r²SCAN+rVV10 run on Y6InSe3 (P21/m) finished: E_hull = 82 meV per atom, crystal binding energy relative to isolated atoms = 4.99 eV per atom, density of states at the Fermi level = 0.51 per eV per atom, unrenormalised electronic heat capacity coefficient = 12.1 mJ/(mol K²), density = 5.47 g/cm³
r2SCAN run on Cu3Al co-doped with Ni (9 of 18 Cu sites) and Bi (2 of 6 Al sites) (remark: it fails the test of stability) finished: (V_compound − V_elements)/V_elements = -10.9 %, formation enthalpy ΔHf = -0.124 eV/atom, E(compound) − E(competing phases) = 0.13 eV/atom
r2SCAN run on PrPd2Si (No. 62) finished: E_hull = 3 meV per atom, density of states at the Fermi level = 0.41 per eV per atom, unrenormalised electronic heat capacity coefficient = 3.88 mJ/(mol K²), density = 8.44 g/cm³
r2SCAN run on Ba5LaO6 (No. 12) finished: constant-volume heat capacity (Cv, 50 K) = 90 J/(mol K), constant-volume heat capacity (Cv, 100 K) = 185 J/(mol K), constant-volume heat capacity (Cv, 200 K) = 258 J/(mol K), constant-volume heat capacity (Cv, 298 K) = 280 J/(mol K), constant-volume heat capacity (Cv, 600 K) = 294 J/(mol K), constant-volume heat capacity (Cv, 1000 K) = 298 J/(mol K)